DFT results

Sc2S in P63/mmc, on the lattice of Sc2Se by hybrid DFT (HSE06) → density of states within about 0.2 eV of the Fermi energy 1.191 states/eV per atom